Simulation summary

According to r2SCAN+D3(BJ), NbO10Sb2Ta (Amm2) has a min. optical phonon freq. at Γ (imag. as negative) of 62.54 1/cm, an orientationally averaged electronic relative permittivity ε_r,∞ of 3.466 and a direction-averaged n(0) of 1.862. According to r2SCAN+rVV10, CuPd(110) on Pt2Si(112) (ThH2 structure) has an interfacial work of separation of 3.45 J/m², a metal–substrate work of adhesion W_a (not exceeding 2σ_metal) of 3.45 J/m², a contact angle (CA) of 40 degrees and a metal–substrate distance of 2.12 Å. According to PET-MAD-S 1.6 (machine-learned potential), CoNi3Sn2Y4 (Cm) (-1.5% biaxial strain in the (010) plane) has an E(ε) − E(0) of 3.131 meV/atom and a ⟨σ_∥⟩ (tension positive) of -1.610 GPa. According to r²SCAN, LaSn4 (Imma) has a mean Bader basin volume V_Bader of La of 23.9 Å^3 and a mean Bader basin volume V_Bader of Sn of 29.1 Å^3.